First-principles data

Q: What does r2SCAN meta-GGA give for orthorhombic yttrium orthoscandate (space group Ibca) (at a temperature of 300 K)?
A: The lattice thermal conductivity along the a axis is 7.7 W m-1 K-1, the κ$_{lat}$ (b axis) is 7.7 W m-1 K-1 and the c-axis lattice thermal conductivity is 6.9 W m-1 K-1.
As measured, YScO3 (cubic sesquioxide, Ia-3) has a thermal conductivity of 4.1 W/(m K) (single crystal, undoped).

Q: What does r2SCAN meta-GGA give for tetragonal scandium ruthenium iridium silicide ScRuIrSi$_{2}$ (space group I$\bar{4}$m2)?
A: The single-crystal elastic constant C11 is 319 GPa, the single-crystal elastic constant C12 is 148 GPa, the single-crystal elastic constant C13 is 113 GPa, the single-crystal elastic constant C33 is 313 GPa, the single-crystal elastic constant C44 is 73.6 GPa and the single-crystal elastic constant C66 is 139 GPa.

Task: estimate the r2SCAN meta-GGA result for rhombohedral strontium rhodium silicide SrRhSi$_{2}$ (space group R$\bar{3}$m).
Answer: electronic DOS at the Fermi energy 0.61 per eV per atom

Task: estimate the r2SCAN meta-GGA result for Mo3N2 (space group R-3m).
Answer: electronic DOS at the Fermi energy 0.51 per eV per atom

Task: estimate the r2SCAN meta-GGA result for PaZr4S8 (space group R-3m).
Answer: d$_{NN}$(Zr–S) 2.56 angstrom and d$_{NN}$(Pa–S) 2.68 angstrom

Q: What does DFT (PBEsol) give for Va$_\text{Y}^{0}$ (site 1 of 2) in tetragonal Y-V-Pd compound Y$_{3}$VPd$_{12}$ (space group P4/mmm) (pure-element reservoirs, 32-atom supercell)?
A: The formation energy is 5.67 eV.

Q: What does r²SCAN+rVV10 with HSE06 band edges give for Te$_\text{As}$ in orthorhombic RbGe$_{3}$As$_{3}$ (space group Pnma) (crystallographic site 4c, frac. coords. [0.12, 0.25, 0.42]) (remark: further charges may be stable)?
A: The (1+/1−) transition level above the valence band is 0.85 eV and the (1+/1−) transition level below the conduction band is 0.37 eV.

Task: estimate the HSE06 hybrid DFT result for orthorhombic ScAsTe (space group Pnma).
Answer: calculated electronic band gap 0.55 eV

Q: What does HSE06 + SOC give for the Cd$_{0.6875}$Mg$_{0.3125}$Te/CdTe heterojunction, pseudomorphic on CdTe(110)?
A: The conduction band step from the first layer to the second layer is -0.258 eV, the valence band step from the second layer to the first layer is -0.191 eV, the calculated band gap of the first layer is 1.716 eV and the calculated band gap of the second layer is 1.266 eV.

Task: estimate the r²SCAN+rVV10 result for monoclinic potassium lithium uranium telluride K$_{2}$LiUTe$_{4}$ (space group P2/m).
Answer: atomic volume 34.1 Å³/atom

Q: What does r²SCAN+U shifted to the HSE06 gap give for trigonal lead manganese oxide PbMn$_{2}$O$_{6}$ (space group P$\bar{3}$1m)?
A: The refractive index n (λ → ∞) is 2.63, the ε$_{inf}$ is 6.90, the n(589 nm) is 2.89, the Δn (long-wavelength limit) is 0.123, the refractive-index anisotropy at 589 nm is 0.146 and the photon energy at which the direct absorption coefficient reaches 1 μm⁻¹ is 2.40 eV.

Task: estimate the r²SCAN+rVV10 result for tetragonal scandium chromium arsenide ScCr$_{2}$As$_{2}$ (space group P4/nmm) (remark: the magnetic order is undecided).
Answer: net spin moment 0.00 Bohr magnetons per atom

Q: What does PBEsol+U give for cubic barium uranium cadmium oxide Ba$_{2}$UCdO$_{6}$ (space group Fm$\bar{3}$m)?
A: The calculated direct gap E$_{g}$,dir is 2.950 eV.

Q: What does r2SCAN meta-GGA give for Na2SnH5F (space group I4mm)?
A: The strong-absorption onset (α = 10 μm⁻¹) is 4.440 eV, the R at 589 nm is 9.032 %, the n(589 nm) is 1.859, the 589 nm extinction coefficient is 0.016, the n(193 nm) is 2.010 and the 193 nm extinction coefficient is 0.885.

Task: estimate the DFT (PBEsol) result for tetragonal strontium gallium aluminum sulfide SrGaAlS$_{4}$ (space group P4/nbm).
Answer: atomic volume 22.9 Å³/atom

Q: What does r2SCAN meta-GGA give for Ca2MgRh2In3 (space group Cm)?
A: The single-crystal elastic constant C11 is 84.7 GPa, the single-crystal elastic constant C12 is 40.3 GPa, the single-crystal elastic constant C13 is 42.3 GPa, the single-crystal elastic constant C22 is 95.1 GPa, the single-crystal elastic constant C23 is 70.0 GPa and the single-crystal elastic constant C33 is 98.8 GPa.